Computed values

[AM05] orthorhombic SrCaAu2Zn [No. 44]: lowest zone-center optical phonon frequency (negative if imaginary) = 54.99 cm-1
[SCAN] tetragonal Y2TaNbSn2 [No. 115]: mean atomic volume = 24 Å3/atom
[DFT (r2SCAN)] orthorhombic Sc5Co2In4 [No. 55]: Vzz(Co) = 7.02 ×10²¹ V/m², quadrupole asymmetry parameter for cobalt = 0.42, unsigned quadrupole coupling constant (QCC) of Co = 71.3 MHz, highest ν_NQR(Co) = 15.0 MHz
[DFT (r2SCAN)] Rb2In4O7 [P-31m]: mean Bader effective charge QB of Rb = 0.85 e, mean Bader effective charge QB of In = 1.88 e, mean Bader effective charge QB of O = -1.32 e
[DFT (r2SCAN)] Ca2Nb2O7 [C2/m]: formation energy relative to the convex hull = 30 meV per atom, atomization energy per atom = 6.53 eV per atom, density = 3.57 g/cm3 [measured: Ca2Nb2O7 (phase not stated): density = 4.39 g/cm³]
[r²SCAN+rVV10 with HSE06 band edges] orthorhombic Ba2InSbSe5 [No. 36], Sb on the In site, in the growth that favours it most (remark: further charges may be stable; By its imaginary polar vibration the perfect crystal would distort at 0 K, and these numbers are for the undistorted form): formation energy with the Fermi level at midgap = 0.39 eV
[DFT (r2SCAN)] orthorhombic Ce2OsSi3 [No. 69]: density = 7.61 g/cm3, E_hull (compound itself excluded from the hull) = 61 meV per atom, atomization energy per atom = 5.73 eV per atom, total DOS at the Fermi energy = 0.84 per eV per atom
[r²SCAN+rVV10] Ruddlesden-Popper Rb2CdCl4: mean atomic volume = 31 Å3/atom
[DFT (r2SCAN)] tetragonal Zr2Nb2Ta4SiGe3 [No. 107], +1.6% uniaxial strain along [001], other dimensions held: density of states N(E) averaged over approximately EF ± 0.4 eV = 0.397 states/eV per atom, energy difference ΔE with respect to the unstrained lattice = 4.790 meV per atom, stress along the uniaxial loading direction (positive for tension) = 5.434 GPa
[DFT (r2SCAN)] tetragonal CeCdPa2O8 [No. 119]: electron effective mass m* = 19.00 m_0
[PBEsol+DMFT at 600 K with a fixed double counting, paramagnetic] TiV5Ga2 [P-4m2], double counting: fixed, bands: pbesol, kelvin: 600: band gap of the paramagnetic state from DMFT = 0.0 eV, effective mass enhancement from dynamical mean-field theory = 1.50, Sommerfeld coefficient γ per formula unit from DMFT = 58.6 mJ/(mol K²), largest long-lived local moment along one axis in paramagnetic DMFT = 0.62 Bohr magnetons, largest DMFT instantaneous on-site magnetic moment (z component) = 2.00 Bohr magnetons
[HSEsol] MoAl2 [Cmcm]: density of states N(E) averaged over approximately EF ± 0.2 eV = 0.180 states/eV per atom
[DFT (r2SCAN)] B2 RuGa [Pm-3m], (111) surface, ending in half a plane of Ru over Ga: WF = 4.8 eV
[PET-OMat-S (machine-learned potential)] hexagonal HfPtNiGa [No. 187] (remark: without LO-TO splitting): highest optical phonon frequency at Γ = 227 cm-1
[DFT (r2SCAN)] Li4Be3(PO4)3Br [P-43n] (remark: signs depend on the cell's orientation): purely electronic Pockels coefficient r41 = -0.34 pm/V
[hybrid DFT (HSE06)] trigonal CaMg2As2 [No. 164]: ε∞ = 7.67, refraction index = 2.77, birefringence Δn = 0.057, reflectance R (hν < Eg) = 0.220, electronic polarisability = 19.2 Å³ per formula unit
[HSE06 + SOC] anti-PbCl2-type Cs2S, p-type conduction: Seebeck coefficient α for a doping density of 1e+18/cm³ at 900 K = 805 μV K⁻¹, Seebeck coefficient α for a doping density of 1e+19/cm³ at 900 K = 607 μV K⁻¹, Seebeck coefficient α for a doping density of 1e+20/cm³ at 900 K = 409 μV K⁻¹, Seebeck coefficient α for a doping density of 1e+21/cm³ at 900 K = 214 μV K⁻¹
[r²SCAN+rVV10] AlP(110)/NiF2(110) stack, coincidence cell 2: interface separation energy = 1.62 J/m², minimum atom–atom distance between film and substrate = 1.72 Å, interface dipole = -0.558 eV
[DFT (r2SCAN)] orthorhombic Co2Ni5Pt [No. 55]: saturation magnetisation μ_0M_s = 1.03 T, spin polarization ratio at the Fermi level = -71 %
[DFT (r2SCAN)] tetragonal Mn3Pt4Al [No. 139]: mean atomic volume = 15 Å3/atom
[DFT (PBEsol)] NaLi3ZrSe4 [P-43m]: lowest zone-center optical phonon frequency (negative if imaginary) = 59.76 cm-1, average ε∞ = 3.895, orientationally averaged refractive index in the long-wavelength limit = 1.974, signed birefringence (nε − nω) = 0.000
[r²SCAN with HSE06 band edges] rhombohedral Ca2Hf7O16 [No. 148], substitutional Cl impurity at the O site, site 18f at 0.01 0.29 0.96: no. of unpaired e⁻ (charge +1) = 0.00, no. of unpaired e⁻ (charge 0) = 1, no. of unpaired e⁻ (charge -1) = 0.00
[r²SCAN+rVV10] AuAg2Sn [I-4m2], (100) surface, 6.5 Å film: calculated energy band gap = 0.0 eV
[TM] tetragonal Sr3Ga2O6 [No. 139]: E_f = -2.5 eV per atom
[DFT (r2SCAN)] Y3Ni3Ga8 [Immm]: density = 7.01 g/cm3, E_hull (compound itself excluded from the hull) = 31 meV per atom, atomization energy per atom = 4.13 eV per atom, total DOS at the Fermi energy = 0.39 per eV per atom
[r²SCAN shifted to the HSE06 gap] monoclinic Ca11Fe2N10 [No. 8]: static index of refraction (electronic only) = 2.34, ε∞ = 5.45, real part of the complex refractive index at 589 nm = 2.69, birefringence in the long-wavelength limit = 0.203, double refraction for 589 nm light = 0.354, E_onset (direct absorption, α = 1/μm) = 2.09 eV
[DFT (r2SCAN)] tetragonal Ni5Zn4 [No. 139]: saturation magnetisation μ_0M_s = 0.067 T, spin polarization ratio at the Fermi level = -28 %
[DFT (r2SCAN)] glauberite (Na2Ca(SO4)2): shear modulus of elasticity = 29 GPa, modulus of elasticity = 72 GPa
[DFT (r2SCAN)] orthorhombic CaCu2O4 [No. 53], at 300 K: frequency below which phonons contribute 50% of κL in 100 nm grains = 96 cm-1, frequency below which phonons contribute 90% of κL in 100 nm grains = 259 cm-1
[PET-OMat-S (machine-learned potential)] Ti2NbN3 [Immm]: shear modulus (VRH average) = 139.3 GPa, modulus of elasticity (Hill average) = 358.5 GPa, Poisson's ratio (Hill) = 0.286, longitudinal wave speed cL in a polycrystal = 8.585 km s⁻¹, polycrystalline transverse sound velocity = 4.697 km s⁻¹, elastic Debye temperature θD = 721.2 K
[DFT (r2SCAN)] orthorhombic BiOF [No. 57]: bulk modulus B0 = 60 GPa
[DFT (r2SCAN)] monoclinic Y3Ni2Ga4 [No. 12]: L* (CIELAB colour) = 76, CIELAB a* (+ red, − green) = 3, b* = 4, chroma in the CIE L*a*b* colour space = 5